Calculated properties

Ba2CuAuO4 (space group #123)
functional: MACE-MPA-0 (machine-learned potential)
unit-cell volume: 141.1 Å³
number of formula units Z: 1